DFT results

1. Fe3Au [Pm-3m]: revPBE cell volume V (Z = 1) 55.01 Å³, volume per atom 13.75 Å³
2. Tl3AsSe3 [R3m]: PET-OMAD-S (machine-learned potential) unit cell volume (hexagonal axes, Z = 3) 583.6 Å³
3. GdU2O5F [Imm2]: DFT-HSE06 conventional cell volume 245.9 Å³, number of atoms in the cell 18
4. InGaSb2 [Pmc21]: DFT-PBEsol unit cell volume (8 atoms) 251.8 Å³, volume per atom 31.47 Å³
5. La$_{4}$RuIrAg$_{2}$ [Pm]: BEEF-vdW cell volume V 220.7 Å³, number of formula units Z 1
6. In1 Mg4 P1 Se4 [Cmc2₁, No. 36]: r²SCAN+rVV10 unit-cell volume 1044 Å³, number of formula units Z 4
7. Ti$_{25}$Pd$_{27}$Sn$_{26}$ [R3]: DFT-r2SCAN volume of the unit cell (hexagonal axes) 4607 Å³, number of formula units Z 3
8. GaAlP2 [P-4m2]: PET-OMat-S (machine-learned potential) volume of the conventional unit cell (4 atoms) 83.52 Å³, volume per atom 20.88 Å³